Calculated properties

| Crystal | Space group | Case | Method | Result |
|---|---|---|---|---|
| Pd-Ga-Sn compound Pd9GaSn2 | P4/mmm, no. 123 | - | r2SCAN | elastic constant (C11) 206 GPa; elastic constant (C12) 150 GPa; elastic constant (C13) 152 GPa; elastic constant (C33) 204 GPa; elastic constant (C44) 72.1 GPa; elastic constant (C66) 69.7 GPa |
| barium hexafluoroiridate(IV) | R-3, no. 148 | (10-10) face, F-terminated, with half a plane of F and F beneath | r2SCAN | outer atoms move out from slab middle (F) -0.03 Å |
| La4GePSe2 | P2/m, no. 10 | - | r²SCAN+rVV10 | elastic constant (C11) 124 GPa; elastic constant (C12) 37.9 GPa; elastic constant (C13) 51.0 GPa; elastic constant (C22) 125 GPa; elastic constant (C23) 51.7 GPa; elastic constant (C33) 105 GPa |
| FeSe2O5 | C2/c, no. 15 | - | r²SCAN+U | field gradient Vzz (Fe) 19.3 ×10²¹ V/m²; field gradient's asymmetry (Fe) 0.34; field gradient Vzz (Se) -36.9 ×10²¹ V/m²; field gradient's asymmetry (Se) 0.50 |
| CoFeO(PO4) | Pnma, no. 62 | - | r²SCAN+U | vibrational free energy (50 K) 83 meV/atom; vibrational free energy (100 K) 82 meV/atom; vibrational free energy (200 K) 75 meV/atom; vibrational free energy (298 K) 61 meV/atom; vibrational free energy (600 K) -15 meV/atom; vibrational free energy (1000 K) -168 meV/atom |
| CeAm2Po3 | Immm, no. 71 | - | r²SCAN+rVV10 | states at the Fermi level 0.62 per eV per atom |
| La(SeO3)F | P21/c, no. 14 | - | r²SCAN shifted to the HSE06 gap | refractive index at long wavelengths 1.82; electronic permittivity 3.33; refractive index at 589 nm 1.85; birefringence at long wavelengths 0.156; birefringence at 589 nm 0.166; Abbe number 44 |
| Ga4NP2As | Pmm2, no. 25 | lattice parameters set to Ga4NP2Sb values | r2SCAN | lowest optical phonon at the zone centre (negative if imaginary) 74.44 cm⁻¹ |
| barium gold titanium telluride (BaAu2TiTe4) | I222, no. 23 | - | r2SCAN | lowest optical phonon at the zone centre (negative if imaginary) 13.13 cm⁻¹ |
| Fe-Co-Pd compound Fe6CoPd5 | Immm, no. 71 | - | r²SCAN + spin-orbit coupling | orbital moments (spins along b, Co) 0.063 μB; orbital moments (spins along c, Co) 0.063 μB |
| C8H12Br2O4 | P21/c | - | HSE06 | theoretical band gap 5.7 eV |
| Mo-Mn-Co compound MoMnCo | Imma, no. 74 | - | r2SCAN | magnetic moment 0.0 μB/atom |